First-principles data

BN (F-43m)
functional: PBE0
lattice constant a: 3.597 Å
experimental value: a = 3.616 Å (c-BN, 298 K, X-ray structural analysis)

Y2Sc3Ni2 (C2/m)
functional: r2SCAN meta-GGA
net spin moment: 0.00 Bohr magnetons per atom

La3TaO7 (Cmmm)
functional: HSE06 hybrid DFT
ε_inf: 4.13
refraction index: 2.03
linear birefringence: 0.046
below-bandgap Fresnel reflectance: 0.116
optical polarizability: 20.6 Å³ per formula unit

Cs2CaGeCl6 (Fm-3m)
functional: HSE06 hybrid DFT
remark: without LO-TO splitting
highest Γ-point phonon frequency: 263 cm⁻¹

Y5SnSe5 (C2/m)
functional: r2SCAN+rVV10
elastic stiffness constant C11: 116 GPa
elastic stiffness constant C12: 18.4 GPa
elastic stiffness constant C13: 37.4 GPa
elastic stiffness constant C22: 168 GPa
elastic stiffness constant C23: 20.2 GPa
elastic stiffness constant C33: 130 GPa

CaCo3Rh3As4 (P-6m2)
functional: r2SCAN meta-GGA
Bader partial charge averaged over Ca sites: 1.38 e
Bader partial charge averaged over Co sites: 0.35 e
Bader partial charge averaged over Rh sites: -0.39 e
Bader partial charge averaged over As sites: -0.31 e

Au2(Se2O5)(SeO3)2 (C2/c), chlorine incorporated on the oxygen sublattice (Cl(O)), at (0.13, 0.05, 0.75), Wyckoff 8f, μi from equilibrium with the crystal's decomposition phases
functional: r2SCAN with HSE06 band edges
remark: further charges may be stable
formation energy E_f of the defect with charge -1 for a Fermi level at the top of the valence band: 5.05 eV

CsRbIn2I8 (R-3)
functional: r2SCAN+rVV10
Bader partial charge averaged over Cs sites: 0.86 e
Bader partial charge averaged over Rb sites: 0.84 e
Bader partial charge averaged over In sites: 1.15 e
Bader partial charge averaged over I sites: -0.50 e